According to PET-MAD-S 1.6+D3(BJ) (machine-learned potential), Sb2Se3 [Pnma, #62] has a unit cell volume of 557.2 Å³, a number of atoms in the cell of 20 and a volume per atom of 27.86 Å³.
At the r²SCAN level, Ti2MoPb [P4/mmm, #123] shows a unit cell volume of 71.36 Å³ and a number of formula units Z of 1.
At the SevenNet-0 (machine-learned potential) level, Si3Ge3N8 [R-3m, #166] shows a unit cell volume (hexagonal axes) of 392.0 Å³, a number of formula units Z of 3 and a volume per atom of 9.334 Å³.
According to GGA-PBE, MoW [P4/mmm, #123] has a unit cell volume of 32.60 Å³ and a number of atoms in the cell of 2.
At the vdW-DF3-opt2 level, TlYO2Br2 [P21/m] shows a unit cell volume of 282.4 Å³, a number of atoms in the cell of 12 and a volume per atom of 23.53 Å³.
At the GGA-PBE level, Hf2TiNbN4 [Cmmm, #65] shows a unit cell volume of 176.2 Å³ and a number of formula units Z of 2.
At the WC level, MgHfSi [P63/mmc, #194] shows a unit cell volume of 105.3 Å³ and a number of atoms in the cell of 6.
According to r²SCAN, Hg2P2Se6 [C2/c, #15] has a unit cell volume of 1079 Å³, a number of atoms in the cell of 40 and a volume per atom of 26.97 Å³.
At the r²SCAN level, Rh2NiZn3 [P4/mmm, #123] shows a unit cell volume (6 atoms) of 76.74 Å³.
According to SevenNet-l3i5 (machine-learned potential), Ru3Co4Ni [Amm2] has a unit cell volume of 190.7 Å³ and a number of atoms in the cell of 16.
According to r2SCAN0, Al3P2N [P-4m2, #115] has a unit cell volume of 194.9 Å³, a number of formula units Z of 2 and a volume per atom of 16.24 Å³.
At the GGA-PBE level, LuPd4Al4 [P4/mmm, #123] shows a unit cell volume of 151.6 Å³ and a number of formula units Z of 1.